Crystal & Space group & Theory & Result \\
\hline
ZnTb5Te4 & C2/m & r²SCAN+rVV10 & cell volume V (Z = 2) 569.2 Å³; volume per atom 28.46 Å³ \\
Al2NP & Pmma & HSE06+D3 & conventional cell volume 112.8 Å³; number of atoms in the cell 8; volume per atom 14.10 Å³ \\